DFT results

Compound & Symmetry & Case & Functional & Remark & Result \\
\hline
UCu2Li2S4 & C2/m, No. 12 & - & r²SCAN & - & splitting between the top valence band and the next same-spin band 0.38 eV \\
CrP2 (chromium diphosphide) & C2/m, No. 12 & - & r2SCAN + SOC & The undoped crystal's own electrons and holes change the coefficient by 10 μV/K or more up to 10²¹ per cm³ at 300 K, up to 10²¹ at 600 K and up to 10²¹ at 900 K, and the second set's often at heavier doping and lower temperature too. Those values hang on the overlap, and on giving electrons and holes the same relaxation time. r2SCAN can close a real gap. HSE06 gives these bands no gap & intrinsic Seebeck coefficient at room temperature 11 uV/K; intrinsic Seebeck coefficient at 600 K 17 uV/K; intrinsic Seebeck coefficient at 900 K 16 uV/K \\
chalcopyrite magnesium germanium arsenide & - & Mg-on-Ge antisite (Mg_Ge) & r2SCAN with HSE06 band edges & further charges may be stable & number of unpaired electrons per defect of charge -1 1; number of unpaired electrons per defect of charge -2 0.00 \\
film of HfB12(100) on ZnSiN2(010) & - & - & r2SCAN+rVV10 & - & shortest interatomic distance across the interface 1.47 angstrom; interfacial dipole shift 0.29 eV \\
PdCu3N & Pm-3m & electrons & r2SCAN + SOC & The undoped crystal's own electrons and holes change the coefficient by 10 μV/K or more up to 10²⁰ per cm³ at 300 K, up to 10²¹ at 600 K and up to 10²¹ at 900 K, and the second set's often at heavier doping and lower temperature too. Those values, of which some even have their sign reversed, hang on the overlap, and on giving electrons and holes the same relaxation time. r2SCAN can close a real gap. HSE06 gives these bands no gap & (S²σ/τ)_max at room temperature 25 ×10¹⁰ W/(m K² s); (S²σ/τ)_max at T = 600 K 52 ×10¹⁰ W/(m K² s); (S²σ/τ)_max at T = 900 K 62 ×10¹⁰ W/(m K² s) \\
Nb4Hf2C3P3 & C2/c, No. 15 & - & r²SCAN & - & density of states at the Fermi energy 0.25 per eV per atom \\
Ba2Ca2BiSbS & I4mm & - & r2SCAN + SOC & The undoped crystal's own electrons and holes change the coefficient by 10 μV/K or more up to 10¹⁸ per cm³ at 600 K and up to 10¹⁹ at 900 K, and the second set's often at heavier doping and lower temperature too. Those values hang on the gap, and on giving electrons and holes the same relaxation time. r2SCAN usually makes a gap too narrow. HSE06 gives these bands a gap of 0.56 eV & electrical conductivity per relaxation time σ/τ of the undoped material at room temperature 0.00037 ×10¹⁸ per Ω m s; electrical conductivity per relaxation time σ/τ of the undoped material at 600 K 0.060 ×10¹⁸ per Ω m s; electrical conductivity per relaxation time σ/τ of the undoped material at 900 K 0.40 ×10¹⁸ per Ω m s \\
RhBaP & Cmce, No. 64 & - & r²SCAN & - & elastic stiffness C11 87.4 GPa; elastic stiffness C12 34.6 GPa; elastic stiffness C13 34.6 GPa; elastic stiffness C22 184 GPa; elastic stiffness C23 94.1 GPa; elastic stiffness C33 182 GPa \\